We ran DFT (r2SCAN) on Sc2FeGa8 (P4/mmm) and found that its unit cell volume is 180.4 Å³ and its number of formula units Z is 1. When LaNi (P63/mmc) is calculated with MACE-MPA-0 (machine-learned potential), the unit cell volume (4 atoms) is 93.60 Å³. When HgGaAlGeP4 (P21) is calculated with hybrid DFT (HSE06), the unit cell volume is 341.3 Å³ and the number of formula units Z is 2. When orthorhombic barium magnesium fluoride (Cmc2_1) is calculated with DFT (r2SCAN), the unit cell volume is 347.5 Å³ and the number of formula units Z is 4. When orthorhombic Mg2InBi (Pmmn) is calculated with DFT (r2SCAN), the unit cell volume is 200.8 Å³ and the number of formula units Z is 2. We ran SCAN+rVV10 on Al2SSe2 (Imm2) and found that its unit cell volume (10 atoms) is 237.7 Å³. When triclinic SiGe2P3 (P-1) is calculated with HSE06+D3(BJ), the unit cell volume is 241.7 Å³, the number of atoms in the cell is 12 and the volume per atom is 20.14 Å³. We ran DFT (r2SCAN) on cubic Nb3Tl (Pm-3n) and found that its unit cell volume is 150.9 Å³ and its number of formula units Z is 2. We ran Tersoff (force field) on monoclinic GeSi5 (C2/m) and found that its unit cell volume (Z = 4) is 490.5 Å³. We ran GFN1-xTB (tight binding) on orthorhombic Al3GaPAs3 (Pmm2) and found that its unit cell volume is 175.8 Å³, its number of atoms in the cell is 8 and its volume per atom is 21.98 Å³. We ran r2SCAN+rVV10 on orthorhombic C18H10N2SSe (Pmn2_1) and found that its unit cell volume is 669.4 Å³ and its number of atoms in the cell is 64. When trigonal zirconium molybdate (P-31c) is calculated with r2SCAN+rVV10, the unit cell volume (66 atoms) is 1010 Å³. We ran HSEsol on tetragonal Cs2SnI2Cl4 (I4/mmm) and found that its unit cell volume is 635.2 Å³ and its number of formula units Z is 2. When orthorhombic Co6HfZr2Si6 (Fmmm) is calculated with DFT (r2SCAN), the unit cell volume is 792.6 Å³, the number of formula units Z is 4 and the volume per atom is 13.21 Å³. When tetragonal Hg2TeS (P-4m2) is calculated with DFT (PBEsol), the unit cell volume is 119.6 Å³, the number of formula units Z is 1 and the volume per atom is 29.89 Å³. When elpasolite-type Cs2AgInF6 is calculated with DFT (r2SCAN), the unit cell volume is 735.1 Å³ and the number of atoms in the cell is 40. We ran r2SCAN+rVV10 on monoclinic calcium amidoborane (C2) and found that its unit cell volume is 239.4 Å³, its number of atoms in the cell is 30 and its volume per atom is 7.980 Å³. We ran r2SCAN+rVV10 on rhombohedral FeInF6 (R-3) (remark: not the ground state) and found that its unit cell volume (hexagonal axes, 24 atoms) is 309.3 Å³. When orthorhombic Ga2Al2In3P7 (Imm2) is calculated with DFT (r2SCAN), the unit cell volume is 630.8 Å³, the number of atoms in the cell is 28 and the volume per atom is 22.53 Å³. When orthorhombic Pb4SSeTe2 (Pmm2) is calculated with DFT (PBE), the unit cell volume is 255.7 Å³, the number of formula units Z is 1 and the volume per atom is 31.97 Å³. We ran DFT (PBE) on monoclinic ScMn3Ga7 (C2) and found that its unit cell volume is 708.0 Å³, its number of formula units Z is 4 and its volume per atom is 16.09 Å³. We ran DFT (r2SCAN) on trigonal Sc2MgFeRh2 (P-3m1) and found that its unit cell volume is 96.84 Å³ and its number of atoms in the cell is 6. When CoO (P63mc) is calculated with r2SCAN+U, the unit cell volume (Z = 6) is 142.7 Å³. We ran DFT (r2SCAN) on orthorhombic RbTbZnTe3 (Cmcm) and found that its unit cell volume is 843.6 Å³ and its number of atoms in the cell is 24.